According to r²SCAN, Co1 Ge1 Sm1 in Pnma has an energy above the convex hull of 59 meV per atom, a density of states at the Fermi energy of 0.66 per eV per atom, a bare linear specific-heat coefficient γ_b of 4.65 mJ/(mol K²), a crystallographic density D_x of 8.42 g cm⁻³ and a total magnetic moment μ_tot excluding 4f electrons of 0.00 μB per formula unit.